Simulation summary

- K2CdO2 (space group Pbcn), O vacancy: DD-RSH-CAM (remark: further charges may be stable) (2+/1+) charge transition level above the VBM 2.09 eV, (2+/1+) charge transition level below the CBM 2.25 eV, (1+/0) charge transition level above the VBM 2.90 eV, (1+/0) charge transition level below the CBM 1.43 eV
- 4H-SiC (space group P63mc), vacancy of Si next to interstitial H: DFT (r2SCAN) (remark: v_Si–H_i can rearrange into a lower defect) (0/1-) charge transition level above the VBM 1.04 eV, (1-/2-) charge transition level above the VBM 1.90 eV, (2-/3-) charge transition level above the VBM 2.26 eV
- K<sub>4</sub>GeSe<sub>4</sub> (space group P-43n, No. 218), Se self-interstitial (Se<sub>i</sub>): hybrid DFT (HSE06) (2+/1+) charge transition level above the VBM 0.53 eV, (2+/1+) charge transition level below the CBM 2.70 eV, (1+/0) charge transition level above the VBM 0.67 eV, (1+/0) charge transition level below the CBM 2.57 eV, (0/2-) charge transition level above the VBM 3.10 eV, (0/2-) charge transition level below the CBM 0.13 eV
- c-In<sub>2</sub>O<sub>3</sub>, F-F pair (F<sub>i</sub>–F<sub>i</sub>): hybrid DFT (HSE06) (remark: F_i–F_i(+1) can rearrange into a lower defect; F_i–F_i(0) can rearrange into a lower defect; F_i–F_i can rearrange into a lower defect) (1+/0) charge transition level above the VBM 0.24 eV, (1+/0) charge transition level below the CBM 2.36 eV
- Rb2PtCl6 (space group Fm-3m), point defect Va_Pt: r2SCAN+rVV10 with HSE06 band edges (2+/1+) charge transition level above the VBM 0.51 eV, (2+/1+) charge transition level below the CBM 2.64 eV, (1+/0) charge transition level above the VBM 0.89 eV, (1+/0) charge transition level below the CBM 2.26 eV, (0/1-) charge transition level above the VBM 2.14 eV, (0/1-) charge transition level below the CBM 1.02 eV
- Y<sub>3</sub>ScO<sub>6</sub> (space group Cmc2<sub>1</sub>, No. 36), vacant O site (VO), site 8b at 0.16 0.01 0.27: r2SCAN with HSE06 band edges (1-/2-) charge transition level above the VBM 5.36 eV, (1-/2-) charge transition level below the CBM 0.03 eV
- AgZnGaS<sub>3</sub> (space group Cm, No. 8), antisite Zn on the Ag sublattice (ZnAg): hybrid DFT (HSE06) (1+/0) charge transition level above the VBM 1.90 eV, (1+/0) charge transition level below the CBM 0.03 eV
- HfZrO4 (space group Pc), F on O's site next to Ti on Hf's site, an ordered alloy: hybrid DFT (HSE06) (2+/1+) charge transition level above the VBM 0.54 eV, (2+/1+) charge transition level below the CBM 5.05 eV, (1+/0) charge transition level above the VBM 3.36 eV, (1+/0) charge transition level below the CBM 2.22 eV, (0/1-) charge transition level above the VBM 4.82 eV, (0/1-) charge transition level below the CBM 0.77 eV
- chalcopyrite MgSiAs<sub>2</sub> (space group I-42d, No. 122), vacant As site (VAs): DD-RSH-CAM (0/1-) charge transition level above the VBM 1.16 eV, (0/1-) charge transition level below the CBM 0.76 eV
- Ge3Sb2O9 (space group P63/m), interstitial H: hybrid DFT (HSE06) (1+/1-) charge transition level above the VBM 2.90 eV, (1+/1-) charge transition level below the CBM 1.57 eV
- YMgInS<sub>4</sub> (space group Imma, No. 74), vacant Mg site (VMg): DD-RSH-CAM (remark: further charges may be stable) (4+/2+) charge transition level above the VBM 0.37 eV, (4+/2+) charge transition level below the CBM 1.85 eV, (2+/0) charge transition level above the VBM 0.97 eV, (2+/0) charge transition level below the CBM 1.24 eV, (0/2-) charge transition level above the VBM 1.72 eV, (0/2-) charge transition level below the CBM 0.50 eV
- hexagonal ZnTe (space group P6<sub>3</sub>mc, No. 186), antisite Zn on the Te sublattice (ZnTe): hybrid DFT (HSE06) (1-/2-) charge transition level above the VBM 1.86 eV, (1-/2-) charge transition level below the CBM 0.48 eV